Simulation summary

At the r2SCAN+rVV10 and r2SCAN level, monoclinic KTbGeS4 [P21] shows an electron Frohlich coupling of 3.08, an electron polaron binding of 92 meV, a hole Frohlich coupling of 2.71, a hole polaron binding of 82 meV and a mean longitudinal polar phonon of 29 meV.
At the r2SCAN+rVV10 and r2SCAN level, orthorhombic CsH [Cmcm] shows an electron Frohlich coupling of 1.66, an electron polaron binding of 152 meV, an electron polaron mass of 0.61 m_e and a mean longitudinal polar phonon of 89 meV.